Calculated properties

r²SCAN gives MoFe4Rh (space group F-43m) a CIELAB lightness L* of 83, a CIELAB red-green coordinate a* of 2, a colour coordinate b* of 1 and a CIELAB chroma C* of 2.
r²SCAN predicts that monoclinic SrIrZn3 (space group C2/m) has an optical absorption per unit volume of a small spherical particle in water between 400 and 700 nm of 21 μm²/μm³ and an optical absorption per unit volume of a small spherical particle in water between 700 and 1350 nm of 6.4 μm²/μm³.
r²SCAN+rVV10 predicts that NaCdAcBr6 (space group P-31c) has an average partial charge on sodium by Bader partitioning of 0.88 e, an average partial charge on cadmium by Bader partitioning of 1.09 e, an average partial charge on actinium by Bader partitioning of 2.19 e and an average partial charge on bromine by Bader partitioning of -0.69 e.
PBE0 predicts that skutterudite RhSb3 has a B_0 of 105 GPa. As measured, it has a bulk modulus of 95 GPa (skutterudite).
PET-MAD-S 1.6 (machine-learned potential) predicts that monoclinic Nb4Ru5Cu (space group C2/m) (remark: without LO-TO splitting) has a highest phonon wavenumber at q = 0 (without LO–TO splitting) of 239 cm⁻¹.
r²SCAN+rVV10 shifted to the HSE06 gap predicts that trigonal Ba2Cd2O2TeS (space group P3m1) has a long-wavelength refractive index of 2.25, a high-frequency relative permittivity of 5.08, an optical constant n at 589 nm of 2.39, an optical birefringence (λ → ∞) of 0.136, a birefringence value (Δn) at λ = 589 nm of 0.165 and a photon energy at which the direct absorption coefficient reaches 1 μm⁻¹ of 2.79 eV.
r²SCAN gives neutral selenium on the antimony site (SeSb) (site 1 of 4) in monoclinic Ge2Sb4SeTe7 (space group Pm) (28-atom cell, μ_i = μ_i(pure element)) (remark: doubtful: it includes the strain energy of another functional's geometry) a formation energy E_f of 0.77 eV.
PET-OMat-S (machine-learned potential) gives cubic Ti2NbZn (space group Fm-3m) a polycrystalline longitudinal elastic wave velocity v_l of 5.107 km/s, a polycrystalline transverse sound velocity of 2.315 km/s and a Debye temperature (elastic) of 305.1 K.
GAM gives InGa3PSb3 (space group P3m1) a B_0 of 39 GPa.
r²SCAN predicts that Cr2Pd3Pt3 (space group Pmmm) has a calculated VBM–CBM gap of 0.00 eV.
r²SCAN predicts that orthorhombic AgBi3O6 (space group Cmc21) has an electric field gradient V_zz at Ag of 5.79 ×10²¹ V/m² and an asymmetry parameter η of the Ag EFG tensor of 0.13.
SevenNet-l3i5 (machine-learned potential) gives rhombohedral TaNbCo3Ag (space group R3m) a lowest zone-center optical phonon frequency (negative if imaginary) of 65.01 cm⁻¹.
r²SCAN predicts that La5CuPb3 (space group P63/mcm) has a C11 of 96.3 GPa, a C12 of 40.5 GPa, a C13 of 32.8 GPa, a C33 of 55.0 GPa and a C44 of 23.3 GPa.
r²SCAN predicts that monoclinic KGaSe2 (space group C2/c) (+2.4% biaxial strain parallel to (001)) has a lowest zone-center optical phonon frequency (negative if imaginary) of 24.50 cm⁻¹, an average high-frequency dielectric constant of 4.058 and an orientationally averaged refractive index in the long-wavelength limit of 2.014.
r²SCAN gives a (10-11)-oriented surface of trigonal SrIrTeO6 (space group P312) (top layer 2 O, then Ir, from the bulk band edges) a VBM depth below vacuum of 5.03 eV.
r²SCAN predicts that a neutral oxygen vacancy defect (Va_O) in tetragonal Sc2VO4(AsO4) (space group I-4m2) (8i site at (0.31, 0, 0.07), O-rich conditions) has a formation energy without structural relaxation of 3.69 eV and a net magnetic moment change Δμ of 0.0 μ_B.